First-principles data

With DFT-r2SCAN, we obtain for tetragonal intermetallic MnCuZn6 [#123] a net moment of 3.42 μB/formula unit.

With MS-B86bl, we obtain for tetragonal Co2B (cobalt boride) [#140] a net moment of 2.51 μB/formula unit.

Calculations on tetragonal MgAl2O4 (magnesium aluminum oxide) [#122] with DFT-r2SCAN yield a net moment of 0.00 μB/formula unit.

Calculations on orthorhombic intermetallic Ti2CuSn [#59] with DFT-r2SCAN yield a net moment of 0.00 μB/formula unit.